Calculated properties

With PET-OMAD-S (machine-learned potential), we obtain for Nb3S (Pm-3n) a volume of the conventional unit cell of 125.8 Å³ and a number of atoms in the cell of 8.
Calculations on the lead ruthenium niobium oxide Pb$_{2}$RuNbO$_{6}$ (P4/mmm) with DFT-PBE yield a cell volume (10 atoms) of 131.7 Å³ and a volume per atom of 13.17 Å³.
Calculations on the barium ruthenium oxide Ba$_{2}$Ru$_{7}$O$_{18}$ (P-1) with DFT (r2SCAN) yield a unit-cell volume (Z = 1) of 326.4 Å³.
With DFT-PBEsol, we obtain for SrNiSi2 (R3m) a unit cell volume (hexagonal axes) of 226.7 Å³ and a number of formula units Z of 3.